[DFT (r2SCAN)] Ta3N5 (tantalum(V) nitride) (Cmcm), Ta 4f, reference: tantalum, in space group 229: BE relative to the VBM = 23.68 eV, binding energy shift ΔE_B = 2.08 eV, initial-state component of the XPS chemical shift = 0.96 eV, core-level shift due to final-state effects = 1.12 eV
[DFT (r2SCAN)] α-Ga4GeO8 (C2/m), O 1s, reference: IrO2, in space group 136: BE relative to the VBM = 528.81 eV, binding energy shift ΔE_B = -1.19 eV, initial-state component of the XPS chemical shift = -3.13 eV, core-level shift due to final-state effects = 1.94 eV